{"formula": "CsLiNpBr6", "sg": "P-31c", "xc": "r²SCAN+U", "cell volume V (Z = 2) [Å³]": 728.1}
{"formula": "LiAgC2", "sg": "P-6m2", "xc": "DFT (r2SCAN)", "cell volume V (Z = 1) [Å³]": 65.54}
{"formula": "Rb2InBr5", "sg": "P4/mmm", "xc": "hybrid DFT (HSE06)", "cell volume V [Å³]": 322.8, "number of formula units Z": 1}
{"formula": "AgLi4NBr2", "sg": "R-3m", "xc": "MACE-MPA-0 (machine-learned potential)", "cell volume V (hexagonal axes) [Å³]": 403.6, "number of atoms in the cell": 24}
{"formula": "ZrSiC2", "sg": "Cm", "xc": "SevenNet-l3i5 (machine-learned potential)", "cell volume V (Z = 4) [Å³]": 211.6}
{"formula": "Ga4P3As", "sg": "P3m1", "xc": "hybrid DFT (HSE06)", "cell volume V [Å³]": 168.1, "number of formula units Z": 1, "volume per atom [Å³]": 21.01}
{"formula": "PtSe2", "sg": "R-3m", "xc": "r²SCAN+rVV10", "cell volume V (hexagonal axes, Z = 3) [Å³]": 203.8, "volume per atom [Å³]": 22.65}
{"formula": "NbTaC2", "sg": "P4/mmm", "xc": "DFT (LDA)", "cell volume V [Å³]": 43.19, "number of formula units Z": 1}
{"formula": "ilmenite-type ZnMnO3", "xc": "hybrid DFT (HSE06)", "cell volume V (hexagonal axes) [Å³]": 292.5, "number of atoms in the cell": 30, "volume per atom [Å³]": 9.749}
{"formula": "Hf2Bi", "sg": "I4/mmm", "xc": "DFT (PBEsol)", "cell volume V [Å³]": 272.7, "number of formula units Z": 4}
{"formula": "gamma-TiAl", "sg": "P4/mmm", "xc": "PET-MAD-S 1.6 (machine-learned potential)", "cell volume V [Å³]": 32.19, "number of atoms in the cell": 2}
{"formula": "YScIr", "sg": "P-62m", "xc": "MACE-MPA-0 (machine-learned potential)", "cell volume V (9 atoms) [Å³]": 197.9}
{"formula": "Ga2Te2Se", "sg": "I4_1md", "xc": "LC-ωPBE", "cell volume V [Å³]": 667.9, "number of atoms in the cell": 20}
{"formula": "Sr2CaIrO6", "sg": "P21/c", "xc": "DFT (r2SCAN)", "cell volume V [Å³]": 275.4, "number of formula units Z": 2}
{"formula": "TlK2InCl4", "sg": "P2/m", "xc": "DFT (PBEsol)", "cell volume V [Å³]": 248.1, "number of formula units Z": 1}
{"formula": "HfGeO4", "sg": "P-42_1m", "xc": "DFT (PBE)", "cell volume V (Z = 2) [Å³]": 135.1, "volume per atom [Å³]": 11.25}
{"formula": "Ba2Au3Si", "sg": "Pmm2", "xc": "hybrid DFT (HSE06)", "cell volume V [Å³]": 169.2, "number of atoms in the cell": 6}
{"formula": "NaBiO2", "sg": "C2/c", "xc": "DFT (r2SCAN)", "cell volume V [Å³]": 248.2, "number of formula units Z": 4}
{"formula": "Mg2Hg2Se3S", "sg": "Pm", "xc": "PET-OMAD-S (machine-learned potential)", "cell volume V [Å³]": 212.0, "number of formula units Z": 1}
{"formula": "NbNiSi", "sg": "Imma", "xc": "HISS", "cell volume V (Z = 4) [Å³]": 153.3}
{"formula": "Sc2Nb2AlC3", "sg": "P6_3/mmc", "xc": "DFT (PBEsol)", "cell volume V [Å³]": 219.0, "number of atoms in the cell": 16}
{"formula": "ZnIn2SiN4", "sg": "I-4", "xc": "DFT (r2SCAN)", "cell volume V [Å³]": 202.4, "number of atoms in the cell": 16}
{"formula": "Sr2ZrHfO6", "sg": "Pmm2", "xc": "MACE-MPA-0 (machine-learned potential)", "cell volume V [Å³]": 145.7, "number of formula units Z": 1}
{"formula": "D022 NbAl3", "sg": "I4/mmm", "xc": "RPBE", "cell volume V (Z = 2) [Å³]": 130.4}